## SnTi2O (No. 65)
OFR2 results
volume of the conventional unit cell (Z = 2): 123.8 Å³

## K2AgCuF6 (No. 225)
hybrid DFT (HSE06) results
volume of the unit cell (Z = 4): 612.8 Å³
volume per atom: 15.32 Å³

## nickel diarsenide (NiAs2) (No. 15)
hybrid DFT (HSE06) results
conventional cell volume: 211.7 Å³
number of formula units Z: 4

## hexagonal close-packed nickel
HISS results
unit cell volume: 24.28 Å³
number of atoms in the cell: 2
volume per atom: 12.14 Å³

## Y2In5N7 (R-3m)
DFT-PBEsol results
conventional cell volume (hexagonal axes): 548.1 Å³
number of formula units Z: 3

## VGe2 (I4/mmm)
optPBE-vdW results
volume of the unit cell (Z = 2): 90.40 Å³

## In4As3Bi (No. 215)
hybrid DFT (HSE06) results
unit cell volume (Z = 1): 245.8 Å³

## ScGaO3 (P63/mmc)
PET-OMat-S (machine-learned potential) results
volume of the unit cell (Z = 2): 113.9 Å³

## copper chromium diselenide (CuCrSe2) (No. 164)
r2SCAN+rVV10 results
cell volume V (Z = 1): 69.16 Å³
volume per atom: 17.29 Å³

## Ni5Cu12O (No. 115)
DFT (r2SCAN) results
cell volume (Z = 2): 401.0 Å³
volume per atom: 11.14 Å³

## CaCuNiGa2 (No. 119)
DFT (r2SCAN) results
unit-cell volume: 171.5 Å³
number of formula units Z: 2

## PbCrO3 (No. 221)
DFT (r2SCAN) results
remark: not the ground state
cell volume (Z = 1): 57.29 Å³

## CaZnSn (P63/mmc)
DFT (r2SCAN) results
unit cell volume (6 atoms): 150.5 Å³
volume per atom: 25.08 Å³

## PdSe2 (C2/c)
DFT (r2SCAN) results
unit cell volume (Z = 4): 252.1 Å³
volume per atom: 21.01 Å³

## SrCoSi2 (No. 166)
DFT (r2SCAN) results
unit cell volume (hexagonal axes, 12 atoms): 224.4 Å³

## LiGaAsCl (No. 24)
DFT-PBEsol results
volume of the conventional unit cell: 354.7 Å³
number of atoms in the cell: 16

## V3O4 (P-1)
r2SCAN+U results
volume of the unit cell (7 atoms): 73.15 Å³

## Ta3C2N (No. 71)
DFT (r2SCAN) results
cell volume: 131.9 Å³
number of formula units Z: 2

## KLiAgVTe4 (No. 82)
PET-MAD-S 1.6+D3(BJ) (machine-learned potential) results
unit cell volume (16 atoms): 501.7 Å³

## Rb2AuTaTe4 (No. 70)
r2SCAN+rVV10 results
unit cell volume (Z = 8): 2377 Å³
volume per atom: 37.14 Å³

## anatase (titanium(IV) oxide)
RPBE results
volume of the conventional unit cell: 143.3 Å³
number of formula units Z: 4

## MgHgBr4 (No. 115)
SevenNet-l3i5+D3(BJ) (machine-learned potential) results
cell volume V: 195.7 Å³
number of formula units Z: 1
volume per atom: 32.61 Å³

## 1T-stannic selenide
PBE+D3(BJ) results
cell volume (Z = 1): 76.79 Å³

## BaH(BH4) (No. 160)
DFT (r2SCAN) results
cell volume (hexagonal axes): 256.4 Å³
number of formula units Z: 3